| Formula | Symmetry | Case | Method | Maximum first-shell bond length around platinum [angstrom] | Average transverse strain [%] |
|---|---|---|---|---|---|
| monoclinic N1 P3 Pt2 | P2_1 | uniaxial [010] strain of -4.5% | r2SCAN | 2.434 | 1.046 |